DFT (r2SCAN) predicts that tetragonal GaTaZn2 (space group P4/mmm, no. 123) has a DOS at the Fermi level of 0.18 per eV per atom.
DFT (r2SCAN) gives triclinic Ba11Bi9O30 (space group P-1, no. 2) a DOS at the Fermi level of 0.14 per eV per atom.
DFT (r2SCAN) predicts that hexagonal Ga3PtSr2 (space group P-6m2, no. 187) has a DOS at the Fermi level of 0.59 per eV per atom.
DFT (r2SCAN) predicts that tetragonal CrFeGaMn (space group I-4m2, no. 119) has a DOS at the Fermi level of 0.77 per eV per atom.
DFT (r2SCAN) gives orthorhombic Au2La3Y (space group Pmc21, no. 26) a DOS at the Fermi level of 0.84 per eV per atom.
DFT (r2SCAN) predicts that Ca3Ni7Zn2 (space group R-3m) has a DOS at the Fermi level of 0.72 per eV per atom.
r2SCAN+rVV10 predicts that monoclinic Br8Y5 (space group C2/m, no. 12) has a DOS at the Fermi level of 0.26 per eV per atom.
DFT (r2SCAN) gives tetragonal Fe3Pt (space group I4/mmm, no. 139) a DOS at the Fermi level of 0.51 per eV per atom.
DFT (r2SCAN) gives orthorhombic Ba2CoN2Ni (space group Pmmm, no. 47) a DOS at the Fermi level of 0.27 per eV per atom.
DFT (r2SCAN) predicts that tetragonal CaGe2Rh2Sr (space group P4mm, no. 99) has a DOS at the Fermi level of 0.62 per eV per atom.
DFT (r2SCAN) predicts that tetragonal Ir2NbW (space group P4/mmm, no. 123) has a DOS at the Fermi level of 0.65 per eV per atom.
DFT (r2SCAN) predicts that orthorhombic Ga9La3Zn2 (space group Immm, no. 71) has a DOS at the Fermi level of 0.31 per eV per atom.